First-principles data

BiSeI [Pnma] was studied in r²SCAN+D4, where its unit cell volume (Z = 4) equals 404.2 Å³ and its volume per atom equals 33.68 Å³.
Within r²SCAN+rVV10, cinnabar-type HgSe [P3_221, trigonal] is found to have a volume of the conventional unit cell of 156.8 Å³ and a number of atoms in the cell of 6.
Within DFT (r2SCAN), orthorhombic Ga1 O1 [Immm, orthorhombic] is found to have a unit cell volume of 107.7 Å³ and a number of atoms in the cell of 8.
Within DFT (r2SCAN), tetragonal Cs3 H5 Pt1 [P4/mbm, tetragonal] is found to have a cell volume of 414.0 Å³, a number of formula units Z of 2 and a volume per atom of 23.00 Å³.